Simulation summary

Calculations on HgZn3Se2S2 (No. 5) with r2SCAN yield a unit cell volume of 360.8 Å³ and a number of atoms in the cell of 16.
Calculations on Er3CoI3 (No. 11) with r2SCAN+rVV10 yield a unit cell volume (Z = 2) of 415.8 Å³.
Calculations on PtGeO4 (No. 12) with r2SCAN+rVV10 yield a unit cell volume (12 atoms) of 134.2 Å³ and a volume per atom of 11.18 Å³.
With r2SCAN+rVV10, we obtain for UH3CPO5 (No. 2) a unit cell volume (Z = 2) of 292.8 Å³ and a volume per atom of 13.31 Å³.
Calculations on CoNi4 (No. 87) with SevenNet-0 (machine-learned potential) yield a unit cell volume of 108.7 Å³ and a number of atoms in the cell of 10.
Calculations on PdCdAu2 (F222) with HSE06 yield a unit cell volume of 276.8 Å³ and a number of formula units Z of 4.
Calculations on NaCr4Bi12 (No. 71) with PBE yield a unit cell volume (34 atoms) of 998.6 Å³.
With r2SCAN, we obtain for Ca2Pt2Ga (No. 12) a unit cell volume (10 atoms) of 211.1 Å³.
With r2SCAN+rVV10, we obtain for AgO (No. 12) a unit cell volume of 103.6 Å³ and a number of formula units Z of 4.
Calculations on B2 CoFe (No. 221) with PBEsol yield a unit cell volume (Z = 1) of 21.93 Å³.
With r2SCAN, we obtain for WCo12 (No. 204) a unit cell volume of 301.7 Å³ and a number of formula units Z of 2.
Calculations on Sr2PI (No. 164) with vdW-DF-cx yield a unit cell volume of 136.0 Å³ and a number of atoms in the cell of 4.
With PBEsol, we obtain for CsRb3Gd4O8 (No. 166) a unit cell volume (hexagonal axes, 48 atoms) of 846.9 Å³.
With r2SCAN+rVV10, we obtain for PtSnS (No. 29) a unit cell volume (12 atoms) of 231.1 Å³.
Calculations on ScAlN2 (No. 115) with PBE yield a unit cell volume of 50.34 Å³ and a number of atoms in the cell of 4.
Calculations on ZrVSn (No. 139) with r2SCAN yield a unit cell volume of 242.8 Å³, a number of formula units Z of 4 and a volume per atom of 20.23 Å³.
With r2SCAN+U, we obtain for NiSi2O5 (No. 1) a unit cell volume (Z = 6) of 673.0 Å³ and a volume per atom of 14.02 Å³.
Calculations on HfZrN2 (No. 59) with PBEsol yield a unit cell volume of 92.71 Å³, a number of atoms in the cell of 8 and a volume per atom of 11.59 Å³.
Calculations on Cd2Hg3Se5 (I-4m2) with PET-OMat-S+D3(BJ) (machine-learned potential) yield a unit cell volume of 584.0 Å³ and a number of formula units Z of 2.
Calculations on Ni3GeS5 (Pmn21) with r2SCAN+rVV10 yield a unit cell volume of 1194 Å³ and a number of atoms in the cell of 72.
With r2SCAN, we obtain for Si (No. 96) a unit cell volume (12 atoms) of 219.8 Å³.
Calculations on Ba15CuHf16O48 (No. 107) with r2SCAN0 yield a unit cell volume (160 atoms) of 2310 Å³ and a volume per atom of 14.44 Å³.
With r2SCAN+D3(BJ)-ATM, we obtain for Na2H2Cl3F (Pm) a unit cell volume of 147.4 Å³ and a number of formula units Z of 1.
Calculations on Ti4CoCu8Al3 (No. 123) with EAM (force field) (remark: doubtful: it relaxed to a cell whose proportions differ from the given one's by over 8%) yield a unit cell volume of 228.0 Å³ and a number of atoms in the cell of 16.